First-principles data

NiPd6In [P4/mmm] was studied in r2SCAN+SOC, where its spin contribution to the magnetization equals 0.19 T. Within r2SCAN+SOC, LiY2CrO6 [P21/c] is found to have a spin contribution to the magnetization of 0.11 T. Cr2Co3Ni3 [Pmmm] was studied in r2SCAN+SOC, where its spin contribution to the magnetization equals 0.17 T. Within r2SCAN+SOC, Fe7Ge [I4/mmm] is found to have a spin contribution to the magnetization of 2.23 T. Within r2SCAN+SOC, ScTiCoRh [P4mm] is found to have a spin contribution to the magnetization of 0.20 T. Within r2SCAN+SOC, Ti5NbMn6 [Immm] is found to have a spin contribution to the magnetization of 0.29 T. Within r2SCAN+SOC, Cr2As [P-62m] is found to have a spin contribution to the magnetization of 0.21 T. Ni8Au [I4/mmm] was studied in r2SCAN+SOC, where its spin contribution to the magnetization equals 0.65 T. Ce2Fe17N3 [R-3m] was studied in r2SCAN+SOC, where its spin contribution to the magnetization equals 1.81 T. Within r2SCAN+SOC, CoNi9Ga2 [P4/mmm] is found to have a spin contribution to the magnetization of 0.57 T. Ag2MnGaS4 [I-4] was studied in r2SCAN+SOC, where its spin contribution to the magnetization equals 0.27 T. MgHf3Co8 [P3m1] was studied in r2SCAN+SOC, where its spin contribution to the magnetization equals 0.73 T. Within r2SCAN+SOC, Ni2Pd9Zn [P4/mmm] is found to have a spin contribution to the magnetization of 0.28 T. Within r2SCAN+SOC, Zr4TiFe5 [P4/mmm] is found to have a spin contribution to the magnetization of 0.29 T. VPO4·H2O [C2/c] was studied in r2SCAN+SOC, where its spin contribution to the magnetization equals 0.27 T. Within r2SCAN+SOC, Mn2Fe21B6 [Fm-3m] is found to have a spin contribution to the magnetization of 1.62 T.